{"formula": "Ti(SeO3)2", "sg": "P21/c", "case": "F on O's site, site 4e at 0.1 0.05 0.75", "xc": "DD-RSH-CAM", "transition level above valence band (+1/0) [eV]": 3.76, "transition level below conduction band (+1/0) [eV]": 1.67, "transition level above valence band (0/-1) [eV]": 4.13, "transition level below conduction band (0/-1) [eV]": 1.30}
{"formula": "orthorhombic Ta2Ca3O8", "sg": "Cmce", "xc": "DFT-r2SCAN", "distance to the next valence band [eV]": 0.00}
{"formula": "rock-salt SnS", "case": "hole carriers", "xc": "HSE06 + spin-orbit coupling", "highest power factor over relaxation time (with a coefficient of at least 100 microvolt per K, 600 K) [×10¹⁰ W/(m K² s)]": 24, "highest power factor over relaxation time (with a coefficient of at least 100 microvolt per K, 900 K) [×10¹⁰ W/(m K² s)]": 51}
{"formula": "trigonal ScBaIO6", "sg": "P312", "xc": "r2SCAN shifted to the HSE06 gap", "refractive index at long wavelengths": 1.80, "electronic permittivity": 3.23, "refractive index at 589 nm": 1.82, "birefringence at long wavelengths": 0.051, "birefringence at 589 nm": 0.056, "Abbe number": 42}
{"formula": "tetragonal CrSrO3", "sg": "P4/mbm", "xc": "r2SCAN+U", "best other order less best altermagnet [meV per magnetic atom]": -22}
{"formula": "tetragonal Ag3GeS4", "sg": "I-42m", "xc": "DFT-r2SCAN", "resistivity times mean free path along worst axis [×10⁻¹⁶ Ω m²]": 30.5}
{"formula": "orthorhombic Ho4BS3", "sg": "Cmmm", "xc": "DFT-r2SCAN", "density [g/cm³]": 7.81, "energy above competing phases [meV/atom]": 10, "states at Fermi level [per eV per atom]": 0.24}
{"formula": "cubic Cd3HgTe4", "sg": "P-43m", "xc": "GW (G0W0 from r2SCAN)", "calculated band gap [eV]": 1.23, "lab value": "Cd0.75Hg0.25Te (alloy, F-43m): optical gap = 1.03 eV (film, electrodeposited, annealed at 300 C, optical absorption)"}
{"formula": "SrLa2Te2F4", "sg": "I4/mmm", "xc": "DFT-r2SCAN", "electron effective mass [m_e]": 0.49}
{"formula": "tetragonal Rh3Ti2Hf", "sg": "P4/mmm", "xc": "DFT-r2SCAN", "reflectance (450 nm) [%]": 46, "reflectance (550 nm) [%]": 49, "reflectance (633 nm) [%]": 52, "reflectance (650 nm) [%]": 53}
{"formula": "tetragonal Cu4La5As4O4Cl2", "sg": "I4/mmm", "case": "(001) slab", "xc": "DFT-r2SCAN", "surface energy [J/m2]": 0.23}
{"formula": "Fr2LiVS4", "sg": "Fddd", "xc": "r2SCAN+rVV10", "nearest neighbours (V–S) [Å]": 2.15, "nearest neighbours (Li–S) [Å]": 2.40, "nearest neighbours (Fr–S) [Å]": 3.58}
{"formula": "tetragonal ZnZr4Hf", "sg": "P4/mmm", "case": "(110) slab, 6.6 Å thin film", "xc": "r2SCAN+SOC", "surface energy [J/m2]": 1.61}
{"formula": "orthorhombic InMnCrTi4Sb", "sg": "Pmm2", "case": "double counting: fixed, bands: pbesol, kelvin: 600", "xc": "PBEsol+DMFT at 600 K with a fixed double counting", "magnetic ions' share of the states at the poorer edge of the gap by DMFT, taken as 0 if there is no gap or a wide band sets it [%]": 0.00}
{"formula": "SiH2Se", "sg": "Pnna", "xc": "r2SCAN+rVV10", "energy above hull [meV/atom]": 7, "cohesive energy [eV/atom]": 3.24, "density [g/cm³]": 2.51}
{"formula": "CH3ClN4O4", "sg": "P21/c", "xc": "r2SCAN+rVV10 shifted to the HSE06 gap", "onset of direct absorption at 1 per μm [eV]": 6.29, "calculated onset above band gap [eV]": 0.05, "onset of direct absorption at 10 per μm [eV]": 7.60, "direct absorption at 589 nm [per μm]": 0.00, "efficiency of an ideal solar cell 0.5 μm thick by direct absorption [%]": 0.0}